| Compound | Space group | System | expt. | Theory | Electronic heat capacity coefficient [mJ/(mol K²)] |
|---|---|---|---|---|---|
| marcasite rhodium pernitride (RhN2) | - | - | - | PBEsol+DMFT | 5.433 |
| Y3Co2Ga | P4/mmm, no. 123 | - | - | PBEsol+DMFT | 21.912 |
| FeSi | Pm-3m | - | FeSi (cubic, P213): Sommerfeld coefficient = 5.1 mJ/(mol K²) (linear term below 0.1 K, from defect-induced carriers) | PBEsol+DMFT | 1.960 |
| Sc3CoAu2 | P4/mmm | - | - | PBEsol+DMFT | 11.532 |
| TaVSi2Sb2 | P4mm | - | - | PBEsol+DMFT | 4.242 |
| Ni5Al4Ge | P4/mmm | - | - | PBEsol+DMFT | 9.22 |
| Zr2CrMnCo2 | Cmcm | +3% biaxial strain in the (100) plane | - | PBEsol+DMFT | 51.552 |
| Zr2VN2 | C2/m, no. 12 | - | - | PBEsol+DMFT | 5.895 |
| Ni2Cd3 | P-3m1, no. 164 | - | - | PBEsol+DMFT | 8.730 |
| ZrRh2Cu | Fm-3m, no. 225 | at the lattice parameters of NbRh2Cu | - | PBEsol+DMFT | 9.268 |
| VIr7 | Fm-3m, no. 225 | - | - | PBEsol+DMFT | 15.432 |
| TaTi | P4/nmm | -3% biaxial strain in the (100) plane | - | PBEsol+DMFT | 10.972 |
| Ba2Mn2CoNiP4 | C222 | - | - | PBEsol+DMFT | 12.01 |
| Pt2Rh3Al5 | P4/mmm, no. 123 | - | - | PBEsol+DMFT | 11.60 |
| CrPtS2 | R-3m, no. 166 | - | - | PBEsol+DMFT | 20.164 |
| RuFe2Al3 | P4/mmm, no. 123 | - | - | PBEsol+DMFT | 30.948 |